[PBEsol] copper indium oxide CuInO2 in #12 (remark: doubtful: it relaxed to a cell whose proportions differ from the given one's by over 8%): average linear thermal expansion coefficient at room temperature = 3.367 ppm/K, heat-capacity-weighted average of the mode Grüneisen parameters at room temperature = 0.520, molar heat capacity at constant pressure and 300 K = 80.84 J/(mol K), S(298.15 K) = 97.76 J/(mol K)